First-principles data

Q: What does r2SCAN+rVV10 give for antiperovskite Sc3InC (Pm-3m, no. 221)?
A: The unit cell volume (5 atoms) is 93.00 Å³.

Task: estimate the r2SCAN+rVV10 result for Zr4Cu2Si5S3 (P4mm, no. 99).
Answer: unit cell volume (Z = 1) 225.1 Å³ and volume per atom 16.08 Å³

Task: estimate the HSE06 result for HfTiWCu (Imm2, no. 44).
Answer: cell volume V (8 atoms) 130.8 Å³ and volume per atom 16.35 Å³

Task: estimate the SCAN result for HfRh3 (Pm-3m, no. 221).
Answer: unit-cell volume (4 atoms) 59.55 Å³